DFT results

defect stannite HgIn2Te4 was studied in r2SCAN0, where its unit-cell volume equals 496.7 Å³ and its number of atoms in the cell equals 14.
D022 TiAl3 in I4/mmm was studied in PBEsol, where its unit-cell volume equals 124.8 Å³ and its number of formula units Z equals 2.
Within r2SCAN+D4, SiIBr in Pnma, No. 62 is found to have a unit-cell volume of 418.8 Å³ and a number of formula units Z of 4.
Within r2SCAN, C54 TiSi2 in Fddd is found to have a unit-cell volume (24 atoms) of 335.0 Å³.
CaAgCu4 in I-4m2 was studied in HSE06, where its unit-cell volume (12 atoms) equals 188.8 Å³.
PdNiSi2 in Pmc21, No. 26 was studied in PET-OMat-S (machine-learned potential), where its unit-cell volume (8 atoms) equals 108.4 Å³.
PtPd3Si4 in Pm, No. 6 was studied in PET-OMat-S (machine-learned potential), where its unit-cell volume (8 atoms) equals 121.2 Å³.
Within SevenNet-0+D3(BJ) (machine-learned potential), Ga2TaNbO8 in P2, No. 3 is found to have a unit-cell volume of 129.6 Å³ and a number of formula units Z of 1.
Within SevenNet-l3i5+D3(BJ) (machine-learned potential), Zn2SnSe4 in I-4, No. 82 is found to have a unit-cell volume of 350.6 Å³, a number of formula units Z of 2 and a volume per atom of 25.04 Å³.
Within r2SCAN, Ti2CdN in P63/mmc, No. 194 is found to have a unit-cell volume (8 atoms) of 114.0 Å³.
YSc6InN8 in C2/m, No. 12 was studied in PBE, where its unit-cell volume equals 387.6 Å³ and its number of formula units Z equals 2.
Cr2Co8In5Ga in I4/mmm was studied in r2SCAN, where its unit-cell volume equals 438.1 Å³ and its number of atoms in the cell equals 32.